{"compound": "Ta2PdPt", "space_group": "No. 65", "method": "r²SCAN", "shear modulus [GPa]": 102, "tensile modulus [GPa]": 269, "negative ratio of transverse to axial strain": 0.32, "density [g/cc]": 17.1, "K [GPa]": 245, "elastic anisotropy (universal index)": 2.0}